Computed values

| formula | space group | theory | remark | result |
|---|---|---|---|---|
| monoclinic Gd3BiO3(100)/tetragonal neodymium oxychloride (001) | - | r2SCAN+rVV10 with HSE06 band edges | 4f levels left out | valence band offset ΔE_v (positive if lower in the substrate) 5.36 eV; conduction band offset ΔE_c (positive if lower in the substrate) 0.0422 eV |
| CsInPbSe3 | Cmcm | r2SCAN+rVV10 | - | occupied In 5s band center relative to the valence band maximum -6.21 eV; In 5p electron count per atom (filled states) 1.6; Se 4p electron count per atom (filled states) 4.7; occupied Se 4p band center relative to the valence band maximum -2.09 eV |